LDA run on Co4IrNiAl2 (space group Cmmm) (remark: another spin order may be lower) finished: net moment per formula unit = 2.56 μB
HSE run on AlAsO3 (space group R-3) finished: magnetic moment = 0.00 μB per formula unit
r²SCAN run on NaLiCl2 (space group I-42d) finished: magnetic moment per formula unit = 0.00 μB
r²SCAN run on CrTi23O48 (space group P1) (remark: the magnetic order is undecided) finished: total spin moment = 2.00 μB per formula unit
r²SCAN run on VFe (space group Cmmm) finished: total magnetic moment = 1.43 μB per formula unit
r²SCAN+rVV10 run on CsY5Ni4Bi4Te2 (space group P-3m1) finished: magnetic moment = 0.00 μB per formula unit
r²SCAN run on Ca4ZnO5 (space group I4) finished: total spin moment per formula unit = 0.00 μB
HSE run on SrGe(BO3)2 (space group R-3) finished: total spin moment per formula unit = 0.00 μB
SCAN run on Mn6FeInO2 (space group Fm-3m) (remark: another spin order may be lower) finished: net magnetic moment per f.u. = 24.92 μB
optB88-vdW run on D022 VAl3 finished: magnetic moment per formula unit = 0.00 μB
r²SCAN+rVV10 run on BaEuMgBi2 (space group Cmc21) finished: total spin moment per formula unit = 7.0 μB
r²SCAN run on CaCoNiPb2 (space group P42/mmc) (remark: another spin order may be lower) finished: total magnetization = 1.57 μB per formula unit